r2SCAN+rVV10 with HSE06 band edges run on hexagonal LiO(0001) covered by orthorhombic CaSO4(001) finished: valence band lineup (CaSO4 measured from LiO) = -3.18 eV, conduction band lineup (CaSO4 measured from LiO) = 0.68 eV
r2SCAN+rVV10 with HSE06 band edges run on cubic Ar(110) covered by chalcopyrite CuAlTe2(110) finished: valence band lineup (CuAlTe2 measured from Ar) = 5.70 eV, conduction band lineup (CuAlTe2 measured from Ar) = -2.60 eV
r2SCAN+rVV10 with HSE06 band edges run on B1 LiF(100) covered by tetragonal BaO2(001) finished: valence band lineup (BaO2 measured from LiF) = 3.82 eV, conduction band lineup (BaO2 measured from LiF) = -4.17 eV
r2SCAN+rVV10 with HSE06 band edges run on monoclinic Ba2ZnO3(001) covered by cubic PbTiO3(100) finished: valence band lineup (PbTiO3 measured from Ba2ZnO3) = -0.125 eV, conduction band lineup (PbTiO3 measured from Ba2ZnO3) = -1.89 eV
r2SCAN+rVV10 with HSE06 band edges run on cubic BAs(110) covered by orthorhombic BiInO3(010) finished: valence band lineup (BiInO3 measured from BAs) = -2.73 eV, conduction band lineup (BiInO3 measured from BAs) = -0.649 eV
r2SCAN+rVV10 with HSE06 band edges run on orthorhombic FeP2(010) covered by trigonal MgI2(0001) finished: valence band lineup (MgI2 measured from FeP2) = -0.445 eV, conduction band lineup (MgI2 measured from FeP2) = 2.08 eV
r2SCAN+rVV10 with HSE06 band edges run on rhombohedral Bi2Se3(0001) covered by α-BaCu2Se2(101) finished: valence band lineup (BaCu2Se2 measured from Bi2Se3) = 0.734 eV, conduction band lineup (BaCu2Se2 measured from Bi2Se3) = 2.20 eV
r2SCAN+rVV10 with HSE06 band edges run on Pm-3m ScF3(110) on P63/mmc MoSe2(0001) finished: valence band lineup (ScF3 measured from MoSe2) = -7.63 eV, conduction band lineup (ScF3 measured from MoSe2) = -0.236 eV
r2SCAN+rVV10 with HSE06 band edges run on orthorhombic Y3TaO7(110) covered by rhombohedral YOF(01-12), fit 2 finished: valence band lineup (YOF measured from Y3TaO7) = -0.270 eV, conduction band lineup (YOF measured from Y3TaO7) = 1.32 eV
r2SCAN+rVV10 with HSE06 band edges run on P-3m1 Pr2O2Se(01-11) on I-42d CuGaS2(101) (remark: 4f levels left out) finished: valence band lineup (Pr2O2Se measured from CuGaS2) = -0.0115 eV, conduction band lineup (Pr2O2Se measured from CuGaS2) = 0.807 eV
r2SCAN+rVV10 with HSE06 band edges run on cubic SiGe(110) covered by rhombohedral NaErS2(10-14) (remark: 4f levels left out) finished: valence band lineup (NaErS2 measured from SiGe) = -2.53 eV, conduction band lineup (NaErS2 measured from SiGe) = -0.403 eV
r2SCAN+rVV10 with HSE06 band edges run on cubic CdTe(110) covered by half-Heusler YPtSb(110) finished: valence band lineup (YPtSb measured from CdTe) = 1.60 eV, conduction band lineup (YPtSb measured from CdTe) = 0.95 eV